Computed values

Q: What does r2SCAN give for Sr2GeO4 in P21/m?
A: The m_h* along b is 1.2 m0 and the m*_h (∥ [101]) is 6.1 m0.

Q: What does r²SCAN+U give for FeSO3 in R-3?
A: The density is 3.67 g/cm3.

Task: estimate the r2SCAN result for ZnLiNaTe2 in P3m1.
Answer: lowest optical phonon frequency at Γ (imaginary shown as negative) 53.80 cm⁻¹, mean high-frequency relative permittivity 6.011 and n_∞ (orientational average) 2.452

Q: What does r²SCAN+rVV10 give for As substituting for Te (site 2 of 3) in MoTe2 in P-6m2 (16.7% As)?
A: The computed electronic gap between occupied and empty levels is 0.000 eV.

Q: What does HSE06 give for Sr2PBr in R-3m?
A: The computed bandgap is 2.23 eV.

Q: What does SevenNet-l3i5 (machine-learned potential) give for VTa5 in Cmmm (+2.25% (010) biaxial strain)?
A: The lowest optical phonon frequency at Γ (imaginary shown as negative) is 70.96 cm⁻¹.

Task: estimate the r2SCAN result for MnMg6N5 in P63/mcm.
Answer: m*_DOS (electrons) 1.1 m0, electron effective density of states (Nc) at room temperature 2.9e+19 per cm³, spacing of the two lowest conduction bands in the spin channel of the CBM 0.64 eV, hole effective mass 27 m0, hole density-of-states effective mass 24 m0 and hole effective density of states (Nv) at room temperature 3e+21 per cm³

Q: What does r²SCAN with spin–orbit coupling give for CsAs in P-62m?
A: The SOC-induced valence-band spin splitting is 0.00 meV and the energy separation of the spin-split conduction bands is 2 meV.

Q: What does HSE06 with spin–orbit coupling give for p-type transport in Ag2GeTeS2 in Imm2?
A: The Seebeck coefficient at room temperature and a carrier concentration of 1e+18 cm⁻³ is 426 μV/K, the Seebeck coefficient at room temperature and a carrier concentration of 1e+19 cm⁻³ is 234 μV/K, the Seebeck coefficient at room temperature and a carrier concentration of 1e+20 cm⁻³ is 92 μV/K and the Seebeck coefficient at room temperature and a carrier concentration of 1e+21 cm⁻³ is 30 μV/K.

Task: estimate the r²SCAN with HSE06 band edges result for Li on Cd's site in CdBeSe2 in Pna21 (in the growth that favours it most) (remark: further charges may be stable).
Answer: formation energy (E_F = E_g/2) -0.22 eV

Task: estimate the PET-OMat-S (machine-learned potential) result for ordered Ge0.5Si0.5TiSb in P-4m2.
Answer: lowest optical phonon frequency at Γ (imaginary shown as negative) 104.6 cm⁻¹

Task: estimate the r2SCAN result for Zn2MgSe3 in Cc.
Answer: computed minimum vertical gap between the valence and conduction bands 2.31 eV

Task: estimate the r²SCAN+rVV10 result for Pm-3m SmRh(111) on Pnma SrCaGe(001) (remark: this method failed a lab check: work of separation).
Answer: work of separation 1.96 J m-2

Task: estimate the r²SCAN+rVV10 result for Sr2GeSe3 in C2/c.
Answer: energy above hull (E_hull) 90 meV atom⁻¹, cohesion energy 4.27 eV/atom and density 4.73 g/cm3

Task: estimate the MACE-MPA-0 (machine-learned potential) result for SnIn2O in P63/mmc (remark: without LO-TO splitting).
Answer: highest optical phonon frequency at Γ 153 cm⁻¹

Q: What does GW (G₀W₀@r²SCAN) give for La2Mn2O3Se2 in I4/mmm?
A: The quasiparticle renormalization factor Z at the VBM is 0.72 and the Z_CBM is 0.75.

Task: estimate the r²SCAN with HSE06 band edges result for a H interstitial defect (H_i) in ferroelectric orthorhombic ZrO2.
Answer: (+1/−1) transition level above the valence band 3.87 eV and (+1/−1) transition level below the conduction band 1.62 eV

Task: estimate the r2SCAN result for Au2Pt4Si7 in C2/m.
Answer: plasma frequency 3.57 eV, root-mean-square Fermi velocity 7.05 ×10⁵ m/s, resistivity–mean free path product (ρλ) 29.5 ×10⁻¹⁶ Ω m², smallest principal plasma frequency 1.54 eV, Drude plasma energy (maximum over directions) 5.36 eV and resistivity scaling figure of merit ρλ for the best axis 13.8 ×10⁻¹⁶ Ω m²

Task: estimate the r²SCAN+rVV10 result for Ga2BaGeSe6 in P1.
Answer: band gap pressure coefficient -72.4 meV/GPa, computed dE_g/d ln V 2.43 eV and bulk modulus 33.6 GPa

Q: What does G₀W₀@r²SCAN, before the exciton give for ordered In0.5Ga1.5O3 in P-1?
A: The computed fundamental gap from G0W0 without electron–hole interaction is 4.37 eV.

Q: What does r²SCAN+rVV10 give for U3SrCs2Se8 in R3m?
A: The computed minimum vertical gap between the valence and conduction bands is 0.41 eV and the computed band gap in the presence of spin-orbit coupling is 0.34 eV.

Task: estimate the r2SCAN result for PdIr4La7 in Cm.
Answer: product of resistivity and electron mean free path along the least favourable axis 34.2 ×10⁻¹⁶ Ω m²

Q: What does r2SCAN give for SnMgLa2N in P4/mmm?
A: The elastic constant C11 is 150 GPa, the elastic constant C12 is 34.9 GPa, the elastic constant C13 is 51.5 GPa, the elastic constant C33 is 101 GPa, the elastic constant C44 is 65.1 GPa and the elastic constant C66 is 30.6 GPa.

Q: What does r²SCAN+rVV10 give for In2Te5(I) in Cc (evaluated at temperature T = 300 K)?
A: The median v_g (heat carriers, highest-κ direction) is 1.0 km s⁻¹ and the median phonon scattering time for heat-carrying modes in the direction of best heat conduction is 13 ps.